First-principles data

[r2SCAN+rVV10] Mg3Se4 (P2_12_12): volume of the unit cell (Z = 2) = 339.8 Å³
[r2SCAN] AlGe5 (Cmmm): volume of the unit cell (Z = 24) = 3168 Å³
[PBEsol] double perovskite ReBa2LiO6 (Fm-3m): volume of the unit cell (Z = 4) = 527.3 Å³, volume per atom = 13.18 Å³
[SevenNet-l3i5 (machine-learned potential)] beta-AlGaO3: volume of the unit cell = 203.6 Å³, number of formula units Z = 4
[PET-OMat-S (machine-learned potential)] ZrW3Si2Ge2 (Pmm2) (remark: doubtful: it relaxed to a cell whose proportions differ from the given one's by over 8%): volume of the unit cell (Z = 1) = 131.3 Å³
[r2SCAN] Pb2Li2YCa (P-3m1): volume of the unit cell (Z = 1) = 150.3 Å³
[r2SCAN] TiNi2Al (P4/mmm): volume of the unit cell = 50.73 Å³, number of formula units Z = 1
[r2SCAN] Al5Ir12Zr9Cs2Sb2 (P-4m2): volume of the unit cell (Z = 1) = 605.4 Å³
[r2SCAN] W3Al2O12 (R32): volume of the unit cell (hexagonal axes) = 749.7 Å³, number of formula units Z = 3
[MS-B86bl] AlMoGe (I4mm): volume of the unit cell = 90.55 Å³, number of formula units Z = 2
[PET-MAD-S 1.6 (machine-learned potential)] AlV (Cmcm): volume of the unit cell (8 atoms) = 114.1 Å³, volume per atom = 14.26 Å³
[r2SCAN] TiZrHf2O8 (Pmm2): volume of the unit cell (12 atoms) = 129.8 Å³, volume per atom = 10.82 Å³
[PBEsol] ordered Hg0.75Zn0.25Te (Pc): volume of the unit cell = 522.8 Å³, number of atoms in the cell = 16
[PBE] cubic CaCsCl3: volume of the unit cell = 163.2 Å³, number of atoms in the cell = 5
[optB88-vdW] Ga2B3As5 (R3m): volume of the unit cell (hexagonal axes, Z = 3) = 537.3 Å³
[LDA] MnCu2Ga (F-43m): volume of the unit cell (Z = 4) = 191.2 Å³, volume per atom = 11.95 Å³
[PBEsol] Ga4NP2As (P-4m2): volume of the unit cell (8 atoms) = 145.2 Å³
[PBEsol] In3B2As5 (Imm2): volume of the unit cell = 427.8 Å³, number of atoms in the cell = 20
[PBE] NbSiAs (P4/nmm): volume of the unit cell = 98.02 Å³, number of atoms in the cell = 6, volume per atom = 16.34 Å³
[PBEsol] Sr2PBr (R-3m): volume of the unit cell (hexagonal axes, Z = 3) = 369.6 Å³
[optPBE-vdW] Zn2HgGe3As6 (C2): volume of the unit cell (24 atoms) = 599.5 Å³, volume per atom = 24.98 Å³
[OFR2] PtNb5 (C2/m): volume of the unit cell = 206.3 Å³, number of atoms in the cell = 12, volume per atom = 17.19 Å³
[SevenNet-0 (machine-learned potential)] Cu3Ni2Ir (P3m1): volume of the unit cell (6 atoms) = 73.17 Å³
[LDA] InCuGeTe3Se (P1): volume of the unit cell (Z = 1) = 195.9 Å³, volume per atom = 27.98 Å³
[vdW-DF-cx] Au2ScMgSi2 (P-6m2): volume of the unit cell = 105.4 Å³, number of atoms in the cell = 6
[PBEsol+U] Sn3AgEu (I4mm): volume of the unit cell = 269.9 Å³, number of atoms in the cell = 10
[optB88-vdW] Mg5LaY4 (P4/mmm): volume of the unit cell (Z = 1) = 275.6 Å³
[PBEsol] SnPt6Ta (P4/mmm): volume of the unit cell = 126.4 Å³, number of atoms in the cell = 8, volume per atom = 15.80 Å³
[LDA] NaLaS2 (R-3m): volume of the unit cell (hexagonal axes, Z = 3) = 286.6 Å³
[optB86b-vdW] AlGaB2As4 (Amm2): volume of the unit cell = 293.0 Å³, number of formula units Z = 2
[r2SCAN] Pt3Zr3GeSi2 (Imm2): volume of the unit cell = 345.1 Å³, number of atoms in the cell = 18, volume per atom = 19.17 Å³
[PBE] CdAuEu (Pnma): volume of the unit cell = 304.8 Å³, number of atoms in the cell = 12